Computed values

formula	space group	functional	result	measured
α-BeH₂	Ibam	r²SCAN	vibrational entropy (50 K) 0.3 J/(mol K); vibrational entropy (100 K) 3.0 J/(mol K); vibrational entropy (200 K) 11.7 J/(mol K); vibrational entropy (298 K) 21.0 J/(mol K); vibrational entropy (600 K) 47.7 J/(mol K); vibrational entropy (1000 K) 75.9 J/(mol K)	BeH2 (phase not stated): standard entropy 4.2 cal/(mol K) (298 K)
TiV2C2	Immm	PBEsol+DMFT	electronic heat capacity coefficient γ 4.985 mJ/(mol K²)	-
DyCoB₄	Pbam	a learned potential, quasi-harmonic to first order, at constant pressure, without any electrons' part, on a structure that the potential relaxed and DFT didn't	heat capacity at constant pressure at 300 K by a learned potential 100.2 J/(mol K)	-
Zr₂MoSi₂	P4/mbm	r²SCAN	energy above hull 8 meV/atom; cohesive energy 6.11 eV/atom; states at Fermi level 0.31 per eV per atom; unenhanced Sommerfeld coefficient 3.65 mJ/(mol K²); density 6.49 g/cm³	-